Calculated properties

| Compound | Symmetry | Method | Result |
|---|---|---|---|
| C4H8K2N4NiO10 | P21/c | r2SCAN+U+rVV10 shifted to the HSE06 gap | onset of direct absorption at 1 per μm 4.34 eV; theoretical onset above band gap 0.42 eV; onset of direct absorption at 10 per μm 4.71 eV; direct absorption at 589 nm 0.00 per μm; efficiency of an ideal solar cell 0.5 μm thick by direct absorption 0.0 % |
| monoclinic AlTe (aluminum telluride) | C2/m | hybrid DFT (HSE06) | theoretical least direct gap 1.90 eV; theoretical band gap with spin-orbit coupling 1.48 eV; theoretical least direct gap with spin-orbit coupling 1.84 eV |